Simulation summary

beta-As2Te3 (R-3m); r2SCAN+D4; calculated band gap of a free layer 0.72 eV